DFT results

Formula  Space group  Method  Result
ZrCoSi2  Pmn2_1, No. 31  PET-OMat-S (machine-learned potential)  volume of the conventional unit cell (Z = 2) 114.2 Å³
CaSc2S4  Pnma, No. 62  r2SCAN+rVV10  volume of the conventional unit cell 575.1 Å³; number of atoms in the cell 28
NiAuF  Cmc2_1, No. 36  r2SCAN  volume of the conventional unit cell (12 atoms) 176.5 Å³
Au7Cu3  C2, No. 5  SevenNet-l3i5 (machine-learned potential)  volume of the conventional unit cell (Z = 2) 329.6 Å³
Co4AgAl5  P4/mmm, No. 123  r2SCAN  volume of the conventional unit cell (10 atoms) 122.9 Å³
Zr4CN3  R-3m, No. 166  r2SCAN  volume of the conventional unit cell (hexagonal axes, Z = 3) 295.7 Å³
Sr2GaNbO6  I4/m, No. 87  r2SCAN  volume of the conventional unit cell 245.2 Å³; number of formula units Z 2
Ca2NiAg  Imma, No. 74  r2SCAN  volume of the conventional unit cell 389.3 Å³; number of atoms in the cell 16
Na2(NO3)(OH)  Cm, No. 8  r2SCAN+rVV10  volume of the conventional unit cell (Z = 2) 187.5 Å³
Zr2AlO  P6_3/mmc, No. 194  PBEsol+U  volume of the conventional unit cell 125.9 Å³; number of formula units Z 2; volume per atom 15.74 Å³
Nb3InBi  Cmce  r2SCAN+rVV10  volume of the conventional unit cell (Z = 16) 1751 Å³
Cu4AlGa3O8  P-3m1, No. 164  PBEsol  volume of the conventional unit cell 171.0 Å³; number of formula units Z 1
P2Te3  C2/m  PBEsol+D3  volume of the conventional unit cell (Z = 2) 250.4 Å³
MgCu2  Fd-3m  PBEsol  volume of the conventional unit cell 334.5 Å³; number of formula units Z 8
Li4Au2InGe  P-4m2, No. 115  r2SCAN  volume of the conventional unit cell (8 atoms) 126.6 Å³
LaScIr  P4/nmm, No. 129  PBE  volume of the conventional unit cell 144.5 Å³; number of formula units Z 2
MgZn2C3N6  C2/m, No. 12  PET-OMat-S (machine-learned potential)  volume of the conventional unit cell (24 atoms) 265.8 Å³
RuNiPd4  Amm2, No. 38  PBEsol  volume of the conventional unit cell (12 atoms) 165.3 Å³
NiFe  Pm-3m, No. 221  PBEsol  volume of the conventional unit cell (Z = 1) 22.14 Å³
CuCoSCl  I212121  r2SCAN  volume of the conventional unit cell 306.9 Å³; number of formula units Z 4
VGaO3  R-3, No. 148  r2SCAN  volume of the conventional unit cell (hexagonal axes, 30 atoms) 296.7 Å³; volume per atom 9.891 Å³
BaBe2MgB2O6F2  P-3, No. 147  PET-OMat-S (machine-learned potential)  volume of the conventional unit cell 147.5 Å³; number of atoms in the cell 14; volume per atom 10.54 Å³
MgZn3S4  P-43m  r2SCAN  volume of the conventional unit cell 162.6 Å³; number of formula units Z 1
WMoCGe  P3m1, No. 156  MACE-MPA-0 (machine-learned potential)  volume of the conventional unit cell (Z = 1) 51.15 Å³; volume per atom 12.79 Å³